- PrWN3 (space group R3c): DFT-r2SCAN volume of the conventional unit cell (hexagonal axes) 383.7 Å³, number of formula units Z 6, volume per atom 12.79 Å³